At the PBEsol level, the (110) surface plane of Ti4AlSb in C2/m, monoclinic (d_slab = 13.6 Å) shows a γ_surf of 2.14 J/m^2. According to r2SCAN, the (010) surface plane of BaMgF4 in Cmc21, orthorhombic (top layer F, then F and Ba) has a γ_surf of 0.38 J/m^2.